Ti5RhCo4 intermetallic in P4/mmm; PBEsol (remark: doubtful; other calculations of this phase find no net moment); magnetic moment per formula unit: 2.71 μB
GdNiGeSi2 in P2/m; PBE+U; magnetic moment: 0.00 μB per formula unit